Calculated properties

Formula	Symmetry	Method	Result
Sc3Ir3Ge2B	P-62m, hexagonal	DFT (r2SCAN)	interband imaginary permittivity ε″ at 0.5 eV 2.8; interband imaginary permittivity ε″ at 0.75 eV 12; interband imaginary permittivity ε″ at 1 eV 14; interband imaginary permittivity ε″ at 1.25 eV 17; interband imaginary permittivity ε″ at 1.5 eV 17; interband imaginary permittivity ε″ at 2 eV 16
Ba2Pd4GeBi3	P-4m2, tetragonal	r2SCAN+rVV10	interband imaginary permittivity ε″ at 3 eV 8.2; interband imaginary permittivity ε″ at 5 eV 6.9
Sc2OsRh	Fm-3m, cubic	DFT (r2SCAN)	interband imaginary permittivity ε″ at 0.5 eV 14; interband imaginary permittivity ε″ at 0.75 eV 6.8; interband imaginary permittivity ε″ at 1 eV 17; interband imaginary permittivity ε″ at 1.25 eV 15; interband imaginary permittivity ε″ at 1.5 eV 18; interband imaginary permittivity ε″ at 2 eV 9.2
Sr2Zn4InGa3	P-4m2, tetragonal	DFT (r2SCAN)	interband imaginary permittivity ε″ at 3 eV 16; interband imaginary permittivity ε″ at 5 eV 4.5
Ca2PdGe	Amm2, orthorhombic	DFT (r2SCAN)	interband imaginary permittivity ε″ at 0.5 eV 7.5; interband imaginary permittivity ε″ at 0.75 eV 6.1; interband imaginary permittivity ε″ at 1 eV 8.3; interband imaginary permittivity ε″ at 1.25 eV 9.8; interband imaginary permittivity ε″ at 1.5 eV 17; interband imaginary permittivity ε″ at 2 eV 15
BaAu4In3	P4/mmm	DFT (r2SCAN)	interband imaginary permittivity ε″ at 3 eV 4.6; interband imaginary permittivity ε″ at 5 eV 4.7
BaCa2Ag2Sn2	R-3m, rhombohedral	DFT (r2SCAN)	interband imaginary permittivity ε″ at 3 eV 11; interband imaginary permittivity ε″ at 5 eV 4.4
SrPt4Ga2Al	R-3m, rhombohedral	DFT (r2SCAN)	interband imaginary permittivity ε″ at 0.5 eV 37; interband imaginary permittivity ε″ at 0.75 eV 58; interband imaginary permittivity ε″ at 1 eV 45; interband imaginary permittivity ε″ at 1.25 eV 16; interband imaginary permittivity ε″ at 1.5 eV 18; interband imaginary permittivity ε″ at 2 eV 17
VCrMn2	P4/mmm, tetragonal	DFT (r2SCAN)	interband imaginary permittivity ε″ at 3 eV 16; interband imaginary permittivity ε″ at 5 eV 9.7
SrCa2Zn6	P6/mmm, hexagonal	DFT (r2SCAN)	interband imaginary permittivity ε″ at 3 eV 3.9; interband imaginary permittivity ε″ at 5 eV 4.4
Sc3S4	Cmmm	DFT (r2SCAN)	interband imaginary permittivity ε″ at 3 eV 4.6; interband imaginary permittivity ε″ at 5 eV 7.7
FePt2	Immm	DFT (r2SCAN)	interband imaginary permittivity ε″ at 0.5 eV 37; interband imaginary permittivity ε″ at 0.75 eV 30; interband imaginary permittivity ε″ at 1 eV 33; interband imaginary permittivity ε″ at 1.25 eV 36; interband imaginary permittivity ε″ at 1.5 eV 38; interband imaginary permittivity ε″ at 2 eV 31
CaNi2Al2	P4/nmm, tetragonal	DFT (r2SCAN)	interband imaginary permittivity ε″ at 0.5 eV 107; interband imaginary permittivity ε″ at 0.75 eV 60; interband imaginary permittivity ε″ at 1 eV 37; interband imaginary permittivity ε″ at 1.25 eV 22; interband imaginary permittivity ε″ at 1.5 eV 14; interband imaginary permittivity ε″ at 2 eV 15
ZrIrAl	Amm2, orthorhombic	DFT (r2SCAN)	interband imaginary permittivity ε″ at 3 eV 16; interband imaginary permittivity ε″ at 5 eV 10
Zr4ZnSnC2	P-6m2, hexagonal	DFT (r2SCAN)	interband imaginary permittivity ε″ at 3 eV 13; interband imaginary permittivity ε″ at 5 eV 10
Y2Ir4CuGa3	P-4m2	DFT (r2SCAN)	interband imaginary permittivity ε″ at 3 eV 15; interband imaginary permittivity ε″ at 5 eV 6.4
La3Rh9GeB2	P-3m1, trigonal	DFT (r2SCAN)	interband imaginary permittivity ε″ at 3 eV 14; interband imaginary permittivity ε″ at 5 eV 11
Sc4SbSe2S	P2/m	DFT (r2SCAN)	interband imaginary permittivity ε″ at 3 eV 6.8; interband imaginary permittivity ε″ at 5 eV 7.7
CaRhAs	I4/mmm, tetragonal	DFT (r2SCAN)	interband imaginary permittivity ε″ at 3 eV 8.7; interband imaginary permittivity ε″ at 5 eV 8.7
MoPt2Cu	P4/mmm, tetragonal	DFT (r2SCAN)	interband imaginary permittivity ε″ at 3 eV 23; interband imaginary permittivity ε″ at 5 eV 7.8
ScIn2S4	Imma	DFT (r2SCAN)	interband imaginary permittivity ε″ at 3 eV 3.6; interband imaginary permittivity ε″ at 5 eV 5.7
Hf8C2O	C2/m, monoclinic	DFT (r2SCAN)	interband imaginary permittivity ε″ at 3 eV 12; interband imaginary permittivity ε″ at 5 eV 8.0
WNiIr	Imm2	DFT (r2SCAN)	interband imaginary permittivity ε″ at 3 eV 25; interband imaginary permittivity ε″ at 5 eV 12
Sc2BiTe	Pbcm, orthorhombic	r2SCAN+rVV10	interband imaginary permittivity ε″ at 3 eV 9.4; interband imaginary permittivity ε″ at 5 eV 10